Simulation summary

NbS$_8$Ti$_2$V (No. 10) by SevenNet-0 (machine-learned potential) => unit cell volume 230.3 Å³, number of formula units Z 1, volume per atom 19.19 Å³
Mg2SSe (P3m1) by r2SCAN => unit cell volume (4 atoms) 97.30 Å³
CMg$_2$ (No. 225) by r²SCAN+D4 => cell volume V (Z = 4) 158.4 Å³
As$_2$AuCs$_5$ (No. 166) by SOGGA11 => unit-cell volume (hexagonal axes, 24 atoms) 1230 Å³
As$_2$K$_2$Ni (No. 141) by PBE => conventional cell volume (Z = 8) 1107 Å³
Pb$_2$S$_3$Se (No. 65) by PET-MAD-S 1.6 (machine-learned potential) => cell volume 596.6 Å³, number of formula units Z 4
zinc-blende BrCu by PBE+D3 => unit cell volume 178.1 Å³, number of atoms in the cell 8
AsIn$_2$P (No. 6) by GFN1-xTB (tight binding) => conventional cell volume 327.0 Å³, number of formula units Z 3